Measurements on Cu2O (Pn-3m) find a bulk modulus of 110 GPa (cuprite, low-temperature limit). With PBEsol, we obtain for cuprite (Cu₂O) a bulk modulus of 130 GPa.